Simulation summary

r2SCAN run on tetragonal Ge1 In1 O6 Ta1 (P42nm), (110) surface plane finished: surface ionisation energy = 7.32 eV
r2SCAN run on Ba5Er2Al2ZrO13 (P63/mmc), (0001) surface, ending in BaO over Al, from the bulk band edges (remark: 4f levels left out) finished: surface ionisation energy = 5.21 eV
HSE06 run on Cu2AlBSe4 (I-4), (110) surface, ending in CuBSe2 over Se, from the bulk band edges finished: surface ionisation energy = 5.79 eV
r2SCAN+D4 run on hexagonal dilithium peroxide (P-6m2), (11-20) surface plane, t_film = 4.7 Å finished: surface ionisation energy = 3.95 eV